Computed values

Q: What does r²SCAN give for Sr3La2Sn3 (#63)?
A: The total spin moment is 0.00 μB per formula unit.